Calculated properties

FeIr2 in Cm by DFT (r2SCAN) → energy above the convex hull 36 meV atom⁻¹, cohesive energy (E_coh) 6.41 eV per atom, density of states at the Fermi level 0.70 per eV per atom, bare Sommerfeld coefficient 4.95 mJ/(mol K²), mass per unit volume 17.87 g/cc, heat of formation with spin-orbit effects included -0.110 eV per atom